Calculated properties

crystal	symmetry	method	atomic volume [Å³/atom]
Au$_2$ZrGa intermetallic	I4/mmm	r2SCAN	18.2
ZrTa$_5$C$_6$ (zirconium tantalum carbide)	C2/m	r2SCAN	11.4
NaBrF$_4$	I-4	r2SCAN	18.1
Ca9In3O2	C2/m	r2SCAN	25.8